When SrGa₂S₂Se₂ (Cccm) is calculated with r2SCAN meta-GGA, the lowest Γ-point phonon frequency excluding acoustic modes (imaginary reported as negative) is 52.85 cm⁻¹, the isotropic average of the lattice thermal conductivity tensor at room temperature is 2.660 W/m·K and the average lattice thermal conductivity of the isotopically pure crystal at room temperature is 2.698 W/m·K.
When In₃AlN₃Sb (P3m1) (with the lattice vectors of In₃AlN₃As) is calculated with r2SCAN meta-GGA, the lowest Γ-point phonon frequency excluding acoustic modes (imaginary reported as negative) is 35.90 cm⁻¹.